formula; space group; theory; result
CdHgSTe; #160; PET-OMat-S (machine-learned potential); "unit cell volume (hexagonal axes) 378.8 Å³; number of formula units Z 3"
Pd3Au3Cu3InSn2; #2; PET-MAD-S 1.6 (machine-learned potential); "volume of the unit cell 195.0 Å³; number of atoms in the cell 12; volume per atom 16.25 Å³"
YScN2; #166; DFT (LDA); unit cell volume (hexagonal axes, 12 atoms) 148.9 Å³
Sc2RuNi; #123; hybrid DFT (HSE06); "conventional cell volume (4 atoms) 64.03 Å³; volume per atom 16.01 Å³"
EuB6; Pm-3m; LAK; "unit-cell volume 72.73 Å³; number of atoms in the cell 7"
CaO2; #71; vdW-DF3-opt1; "unit cell volume 75.23 Å³; number of atoms in the cell 6; volume per atom 12.54 Å³"
Ti2TaOs; #123; DFT (PBEsol); "volume of the unit cell 62.46 Å³; number of atoms in the cell 4; volume per atom 15.62 Å³"
chalcopyrite BeSiAs2; -; HSE06+D3; "conventional cell volume 289.9 Å³; number of formula units Z 4"
Si7C; #215; DFT (PBEsol); "unit cell volume 137.5 Å³; number of formula units Z 1"
cubic Ag2MoO4; -; DFT (r2SCAN); "volume of the conventional unit cell (56 atoms) 803.6 Å³; volume per atom 14.35 Å³"
MnFe3; #187; MEAM (force field); "unit-cell volume 47.59 Å³; number of formula units Z 1; volume per atom 11.90 Å³"
hexagonal Laves phase TaCr2; -; DFT (r2SCAN); "conventional cell volume 164.1 Å³; number of atoms in the cell 12"
Ti3Mn3IrRh2Sn3; Imm2; r²SCAN+rVV10; volume of the unit cell (24 atoms) 351.0 Å³
Sr3CaCu2; #123; hybrid DFT (HSE06); cell volume (6 atoms) 211.3 Å³
NaBiTe2; #141; MACE-MPA-0 (machine-learned potential); cell volume V (16 atoms) 529.6 Å³
Mg2SeTe; R3m; DFT (r2SCAN); "volume of the conventional unit cell (hexagonal axes, 12 atoms) 358.6 Å³; volume per atom 29.88 Å³"